Task: estimate the r2SCAN+rVV10 result for Br4 O1 Ta1 Tl1 (C2, monoclinic).
Answer: formation energy -1.47 eV per atom

Task: estimate the DFT-r2SCAN result for Ge1 Sc6 Zn23 (Fm3̄m, cubic).
Answer: formation energy -0.35 eV per atom

Q: What does r2SCAN+rVV10 give for Ca1 Se1 Sr1 Te1 (R3m, rhombohedral)?
A: The formation energy is -2.15 eV per atom.

Task: estimate the optB88-vdW result for HfZrCSi (Pmn21) (remark: doubtful: it includes the strain energy of another functional's geometry).
Answer: formation energy -0.51 eV per atom

Task: estimate the HSE06+D3 result for Ge1 Li2 Zn1 (F4̄3m, cubic).
Answer: formation energy -0.45 eV per atom

Q: What does DFT-r2SCAN give for La2PtGe (P21/m)?
A: The formation energy is -1.09 eV per atom.

Q: What does r2SCAN+rVV10 give for Ag2 Br7 Cs2 Tl1 (I4/mmm, tetragonal)?
A: The formation energy is -1.05 eV per atom.

Q: What does r2SCAN+rVV10 give for UPu2Cl8 (C2/m)?
A: The formation energy is -2.40 eV per atom.

Task: estimate the r2SCAN+rVV10 result for Pb4 S1 Se3 (P4/mmm, tetragonal).
Answer: formation energy -0.66 eV per atom

Q: What does SevenNet-0 (machine-learned potential) give for N1 O3 Sc4 (Pm3̄m, cubic)?
A: The formation energy is -2.71 eV per atom.

Task: estimate the DFT-r2SCAN result for a random solid solution of ScPt₀.₂₃₈Ni₀.₇₆₂Sn (P6̄2m, hexagonal).
Answer: formation energy -0.74 eV per atom

Task: estimate the TM result for Ti3WIr2 (P4/mmm) (remark: doubtful: it includes the strain energy of another functional's geometry).
Answer: formation energy -0.60 eV per atom